First-principles data

Task: estimate the a calculation of masses (PBEsol's bands fitted to HSE06's, with spin-orbit coupling) result for YAuO2 (P63/mmc) (carriers: electrons).
Answer: smallest HSE06-calculated vertical energy difference between the electron band and the next band near the CB edge 0.36 eV

Q: What does a calculation of masses (PBEsol's bands fitted to HSE06's, with spin-orbit coupling) give for chalcopyrite ZnSiAs2 (I-42d) (carriers: both)?
A: The smallest HSE06-calculated vertical energy difference between the electron band and the next band near the CB edge is 0.17 eV, the HSE06 mean hole effective mass mh* is 0.37 m_e, the minimum effective mass of holes over all directions at the HSE06 level is 0.29 m_e, the maximum effective mass of holes over all directions with the HSE06 hybrid functional is 0.42 m_e, the valence-band DOS effective mass md* from HSE06 is 0.35 m_e and the assured DOS mass md* for holes from HSE06 is 0.35 m_e.